PBEsol, with HSE06's band energies gives BeSiSb2 [I-42d] (carriers: holes) an acoustic scattering fraction of the p-type resistivity ρ_ac/ρ (nearest 5%) of 30 % and a m*_DOS,h (HSE06 bands) of 0.40 m0.